Computed values

compound; symmetry; theory; electron DOS effective mass [mₑ]; effective density of states at the conduction band edge at 300 K [cm⁻³]; gap to the next-higher conduction band [eV]; effective hole mass [mₑ]; valence-band density-of-states effective mass [mₑ]; Nv at 300 K [cm⁻³]
monoclinic sodium palladium chloride Na2PdCl6; No. 14; r²SCAN; 4.3; 2.2e+20; 0.00; 7.9; 8.5; 6.2e+20
orthorhombic KCdICl2; No. 63; r2SCAN+rVV10; 0.42; 6.8e+18; 1.79; 3.0; 6.7; 4.3e+20
tetragonal copper gold aluminum sulfide CuAuAl2S4; No. 121; r²SCAN; 0.23; 2.7e+18; 1.26; 1.2; 2.0; 6.8e+19
tetragonal InPO4; No. 82; r²SCAN; 0.61; 1.2e+19; 4.60; 7.1; 24; 2.9e+21